Computed values

Within r2SCAN, Zr3Ir2PdAl3 (space group P-62m) is found to have an elastic stiffness constant C11 of 254 GPa, an elastic stiffness constant C12 of 104 GPa, an elastic stiffness constant C13 of 150 GPa, an elastic stiffness constant C33 of 184 GPa and an elastic stiffness constant C44 of 98.2 GPa. Within r2SCAN+U, MgZnMnO4 (space group Imma) is found to have a maximum phonon frequency of 736 cm^-1, a highest zone-centre LO frequency of 736 cm^-1, a centroid of the phonon DOS of 404 cm^-1, a TD derived from the average phonon frequency of 775 K, a largest phonon band gap of 0 cm^-1 and a zero-point energy (ZPE) of 75.1 meV atom⁻¹. the interface between SrVO3 and AlN(000-1) was studied in r2SCAN with HSE06 band edges (remark: this method failed its lab check), where its n-type SBH equals 4.87 eV and its p-type SBH equals 0.74 eV. Within PBEsol, HfMnGaC (space group P-6m2) is found to have a net spin moment of 0.3 Bohr magnetons per atom. Within PET-MAD-S 1.6 (machine-learned potential), ZrPdAl (space group Imma) (remark: without LO-TO splitting) is found to have a highest optical phonon frequency at Γ of 413 cm^-1. Within r2SCAN+rVV10, Tl3In2Br6 (space group C2/m) is found to have a 4p orbital population per Br atom (occupied states) of 5.3 and an occupied Br 4p band centre relative to EF of -3.62 eV. Y2ScAl3 (space group P4/mmm) was studied in r2SCAN, where its shear modulus G equals 41.7 GPa, its E equals 104 GPa, its Poisson's coefficient ν equals 0.25, its ρ equals 3.83 g/cc, its bulk modulus equals 69.5 GPa and its universal anisotropy index A^U equals 3.5. Within r2SCAN, Ni3Zn2Sn2 (space group R3m) is found to have a volume-specific absorption cross-section σ_abs/V of a small sphere in H₂O (400–700 nm) of 20 μm²/μm³ and a volume-specific absorption cross-section σ_abs/V of a small sphere in H₂O (700–1350 nm) of 7.1 μm²/μm³. V5O12 (space group P21/c) was studied in r2SCAN+U, where its lowest optical phonon frequency equals 41 cm^-1. C7H3F3O2 (space group P21/c) was studied in r2SCAN+rVV10 shifted to the HSE06 gap, where its principal refractive index at 589 nm (42° from a) equals 1.61, its n (E ∥ b, λ = 589 nm) equals 1.74 and its n at 589 nm along the indicatrix axis 35° from the crystallographic c axis equals 2.01. Within r2SCAN + SOC, Cu2CdSiS4 (space group I-42m) is found to have an intrinsic S at 900 K of -550 μV K⁻¹. Within r2SCAN, BaRh2Ge2 (space group I4/mmm) is found to have an incompressibility of 71 GPa. Within r2SCAN+rVV10, FrPaCl6 (space group R-3m) is found to have an in-plane (ab) hole effective mass of 3.0 m_0 and a hole effective mass along the c axis of 2.7 m_0. A neutral Ir vacancy defect (VIr) (site 2 of 3) in Sr2Ir5Ge4 (space group Fmmm) (33-atom cell) was studied in HISS, where its density of states within about 0.4 eV of the Fermi energy equals 0.299 states/eV per atom. Within PBEsol + SOC, Rb2Hg7 (space group P-3m1) is found to have a Tc with μ* = 0.10 of 1.6 K and a Tc with μ* = 0.16 of 0.87 K. Tl2Ba3O6 (space group I4/mmm) was studied in r2SCAN+rVV10 (remark: without spin-orbit coupling), where its calculated band-gap energy equals 0.0 eV. Ba3Au2Al2O5 (space group I213) was studied in r2SCAN, where its ρ equals 6.61 g/cc, its energy above the lowest-energy combination of other phases equals 79 meV atom⁻¹ and its cohesive energy per atom equals 5.41 eV per atom. Within PBEsol+DMFT, Ni3AuC (space group Pm-3m) is found to have a maximum long-time d-shell magnetic moment in the paramagnetic phase of 0.177 Bohr magnetons and a maximum equal-time d-shell moment of 1.059 Bohr magnetons. Within r2SCAN, half-Heusler YAuSn (remark: signs depend on the cell's orientation) is found to have an e14 of 0.39 C/m². Ti2Pd4Cu3 (space group C2/m) was studied in r2SCAN, where its lightness in the CIE L*a*b* color space equals 79, its CIE a* equals 1, its b* equals -1 and its CIE 1976 a,b chroma equals 2. Within r2SCAN+rVV10 with HSE06 band edges, the YGe(001) (Cmcm)/SrBi2Ta2O9(100) (Cmc21) interface (remark: this method failed a lab check: a barrier's change between two metals on one substrate) is found to have an n-type SBH of 0.633 eV and a p-type SBH of 3.10 eV. Within r2SCAN, LaRhIrO6 (space group P-31c) is found to have a splitting between the top valence band and the next same-spin band of 0.02 eV. Within r2SCAN+rVV10, RbCu2(CN)3·H2O (space group P21/c) is found to have a main component Vzz of the EFG tensor at Rb of 2.81 ×10²¹ V/m², a ηQ(Rb) of 0.81, a magnitude of e²qQ/h at the Rb site of 9.08 MHz, a highest ν_NQR(Rb) of 5.01 MHz, a main component Vzz of the EFG tensor at O of -15.2 ×10²¹ V/m² and a ηQ(O) of 0.78. Ga3Al2As4Sb (space group R3m) was studied in PET-OMAD-S (machine-learned potential), where its arithmetic mean of the Voigt and Reuss shear moduli equals 34.23 GPa, its Hill Young's modulus EH equals 86.29 GPa, its elastic stiffness coefficient c11 equals 111.7 GPa, its elastic stiffness coefficient c12 equals 36.94 GPa, its elastic stiffness coefficient c13 equals 30.49 GPa and its elastic stiffness coefficient c33 equals 121.2 GPa. Within PBEsol, Ag2CdZn3AlGaS8 (space group P1) is found to have a low-frequency dielectric constant of 9. Within r2SCAN + SOC, Y2CoIrGa (space group Imm2) is found to have a spin contribution to the magnetization of 0.12 T. SrRh6SiSb3 (space group P-6m2) was studied in r2SCAN, where its unscreened plasma energy of the conduction electrons equals 3.10 eV, its unscreened plasma energy (minimum over polarisation directions) equals 3.02 eV, its lowest plasmon energy ħω_pl equals 17.83 eV, its solar absorptivity of the opaque material equals 46 %, its visible light transmittance of a 10 nm film equals 22 % and its width of the energy range where the principal components of Re ε differ in sign equals 0.00 eV. Within r2SCAN, LaIr2P (space group Cmcm) is found to have a lightness in the CIE L*a*b* color space of 76, a CIE a* of 0.00, a b* of 1 and a CIE 1976 a,b chroma of 1. Within r2SCAN with hybrid band edges, amorphous Tm0.7Al0.3O0.91N0.39 on GaN (remark: a learned potential made the glass; this method failed a lab check: barrier for electrons; 4f levels left out) is found to have a CBO (insulator relative to the semiconductor) of 1.211 eV. Within PBEsol+U, CuV3O8 (space group Cm) is found to have an elastic stiffness constant C44 of 26.9 GPa, an elastic stiffness constant C55 of 20.2 GPa, an elastic stiffness constant C66 of 23.9 GPa, an elastic stiffness constant C15 of 10.6 GPa, an elastic stiffness constant C25 of -1.3 GPa and an elastic stiffness constant C35 of 4.3 GPa. Within PET-OMat-S (machine-learned potential), ScSeH (space group P-6m2) is found to have a minimum optical phonon frequency ω_min at the Γ point (imaginary modes negative) of 221.0 cm^-1. Ag2InGaO4 (space group P-3m1) was studied in PBEsol, where its minimum optical phonon frequency ω_min at the Γ point (imaginary modes negative) equals 30.81 cm^-1.